DFT results

[GGA-PBE] Co4Fe6NiPt [C2/m]: average distance between Ni and its 14 nearest neighbours = 2.674 Å, average distance between Pt and its 14 nearest neighbours = 2.692 Å